First-principles data

Fe₈Ni (C2/m, No. 12) by r²SCAN → V/N 11.6 A^3/atom
Cu₃PSe₂S₂ (Pmn2₁, No. 31) by r²SCAN (remark: signs depend on the cell's orientation) → second harmonic generation (SHG) coefficient d33 -112 pm/V, second harmonic generation (SHG) coefficient d32 31.0 pm/V, second harmonic generation (SHG) coefficient d31 11.5 pm/V
Zr₂Al₄C₅ (R3̄m, No. 166) by r²SCAN → shear elastic modulus 138 GPa, Young modulus 335 GPa, Poisson ratio 0.21, D_calc 4.40 g/cm³, bulk modulus 193 GPa, universal anisotropy factor A_U 0.05
BaCaGe (Pnma), at 600 K by r²SCAN → frequency below which phonons contribute 50% of κ_L in 100 nm grains 34 cm⁻¹, frequency below which phonons contribute 90% of κ_L in 100 nm grains 101 cm⁻¹
ordered MgW₀.₅Mo₀.₅N₂ (P6̄m2, No. 187) by r²SCAN → W 5d orbital occupancy per atom 4.0, normalized first moment of the occupied W 5d projected density of states about the VBM -4.73 eV, Mo 4d orbital occupancy per atom 4.3, normalized first moment of the occupied Mo 4d projected density of states about the VBM -4.68 eV, N 2p orbital occupancy per atom 4.4, normalized first moment of the occupied N 2p projected density of states about the VBM -5.25 eV
Ti₂MnFe (P4/mmm, No. 123) by r²SCAN → spontaneous magnetization 0.33 T, electron spin polarisation at ε_F -38 %
MgCdTe2 (R3m), Te on Cd's site by r2SCAN+rVV10 with HSE06 band edges (remark: further charges may be stable) → PL band width W(300 K) for hole capture by the -2 state 0.32 eV
Y₅O₇ (C2/m, No. 12) by r²SCAN → formation energy per atom -3.68 eV per atom
Mn₂FeAuN (P4/mmm, No. 123) by r²SCAN → CIELAB lightness 74, color coordinate a* -1, color parameter b* 6, chroma (C*_ab) 6
Nb₃AlC₂ (P6₃/mmc, No. 194) by r²SCAN → average on-site harmonic force constant for niobium 284 N/m, average on-site harmonic force constant for aluminum 103 N/m, average on-site harmonic force constant for carbon 258 N/m
AlO(NO₃) (I4̄, No. 82) by r2SCAN+rVV10 → shear elastic modulus 20 GPa, Young modulus 48 GPa
La(BH₄)₃ (Fm3̄c, No. 226) by r²SCAN → hull distance 0.0 meV/atom, energy of cohesion 3.50 eV per atom, D_calc 1.53 g/cm³
SrAgInSn2 (I-4m2) by r²SCAN → Sr 4d projected DOS at the Fermi level (states/eV per Sr atom) 0.20, Ag 4d projected DOS at the Fermi level (states/eV per Ag atom) 0.046, In 5s projected DOS at the Fermi level (states/eV per In atom) 0.12, In 5p projected DOS at the Fermi level (states/eV per In atom) 0.17, Sn 5s projected DOS at the Fermi level (states/eV per Sn atom) 0.076, Sn 5p projected DOS at the Fermi level (states/eV per Sn atom) 0.25
cordierite (Mg₂Al₄Si₅O₁₈), Li_Mg center by HSE (remark: further charges may be stable) → (0/-) acceptor level above the valence band 0.72 eV, (0/-) acceptor level below the conduction band 6.00 eV
Er3Cu4Sn4 (C2/m) by r²SCAN → ε_1 at 633 nm 6.8, optical dielectric constant (imaginary part, 633 nm) 18
MgBeSi₂P₄ (I4̄, No. 82), n-type carriers by r2SCAN+SOC → thermoelectric power (TEP) at 600 K with doping of 1e+18 per cubic centimetre -502 uV/K, thermoelectric power (TEP) at 600 K with doping of 1e+19 per cubic centimetre -310 uV/K, thermoelectric power (TEP) at 600 K with doping of 1e+20 per cubic centimetre -163 uV/K, thermoelectric power (TEP) at 600 K with doping of 1e+21 per cubic centimetre -68 uV/K
CsCe2AgSe4 (Cmcm) by r2SCAN+rVV10 → Ag–Se nearest-neighbor distance 2.62 Å, Ce–Se nearest-neighbor distance 2.96 Å, Cs–Se nearest-neighbor distance 3.45 Å
Mn₅Co (Cmmm, No. 65) by GGA-PBEsol (remark: doubtful) → calculated bandgap 0.00 eV
La₈Rh₃Au₃N (R3̄m, No. 166) by r²SCAN → total DOS at the Fermi energy calculated with SOC 0.57 per eV per atom
Ag₂GaBSe₄ (I4̄, No. 82), n-type carriers by r2SCAN+SOC → maximum PF/τ at 900 K with a Seebeck coefficient of at least 100 μV/K in magnitude 6.9 ×10¹⁰ W/(m K² s)
YPb₃/ZnO (101̄0) by r²SCAN → interfacial energy -2.47 J/m^2
TlHSO4 (P21/m) by r2SCAN shifted to the HSE06 gap → absorption threshold for vertical transitions at α = 1 μm⁻¹ 5.95 eV, calculated absorption onset relative to the band gap 0.09 eV, absorption threshold for vertical transitions at α = 10 μm⁻¹ 6.43 eV, α_dir(589 nm) 0.00 per μm, maximum theoretical PV efficiency for a 0.5-micrometer-thick absorber (direct absorption only) 0.0 %
Zr₃PSe₃ (P2₁/m, No. 11) by r²SCAN → elastic constant C44 39.0 GPa, elastic constant C55 32.2 GPa, elastic constant C66 58.4 GPa, elastic constant C15 2.9 GPa, elastic constant C25 0.5 GPa, elastic constant C35 4.1 GPa
Sc3BC3 (Cmcm) by r²SCAN → unscreened plasma frequency 1.94 eV, Fermi velocity v_F (rms) 3.31 ×10⁵ m/s, product of electrical resistivity ρ and carrier mean free path λ 48.0 ×10⁻¹⁶ Ω m², lowest plasma frequency ω_p 1.92 eV, maximum plasma frequency 1.96 eV, product of resistivity and electron mean free path along the most favourable axis 45.2 ×10⁻¹⁶ Ω m²